With r²SCAN, we obtain for hexagonal Ga3RuCa2 (space group #194) an ε′(633 nm) of 7.0 and an imaginary permittivity ε″ at 633 nm of 21. With r²SCAN, we obtain for tetragonal Sn5PdAs4 (space group #139) an ε′(633 nm) of -18 and an imaginary permittivity ε″ at 633 nm of 32.